Calculated properties

Calculations on Rb3Ce3ZrSe8 in R-3m with HSE06 yield a calculated lowest direct bandgap of 2.45 eV. With r2SCAN+rVV10 with HSE06 band edges, we obtain for Se vacancy in MgAl2Se4 in R-3m (site 6c at 0 0 0.3) (remark: further charges may be stable) a zero-phonon energy for electron capture at a centre of charge +1 of 1.23 eV, a relaxation energy E_rel (electron capture, initial charge +1) of 0.91 eV, a mean phonon energy ħω for electron capture at q = +1 of 27 meV, a lower bound on the Huang–Rhys factor S for electron capture in charge state +1 of 33.7 and a classical electron capture barrier for charge state +1 of 0.03 eV. Calculations on Ba3Tc2O7 in I4/mmm with r2SCAN yield a calculated bandgap energy of 1.57 eV. With r2SCAN, we obtain for TaRe2Rh3 in P2/c a total magnetic moment per atom of 0.00 μB per atom. Calculations on LuMg3Rh4 in R-3m with r2SCAN yield a volume-specific absorption cross-section σ_abs/V of a small sphere in H₂O (400–700 nm) of 23 μm²/μm³ and a volume-specific absorption cross-section σ_abs/V of a small sphere in H₂O (700–1350 nm) of 6.1 μm²/μm³. With r2SCAN+U, we obtain for Cs2Cu3HfF12 in R-3m a calculated bandgap energy of 3.15 eV. Calculations on C5FeO5 in C2/c (under 4 GPa pressure) with HSE06+BSE yield a lowest optically allowed excitonic transition energy of 2.759 eV. Calculations on K3Li2IO6 in C2/m with r2SCAN yield a m_e* of 0.57 m₀.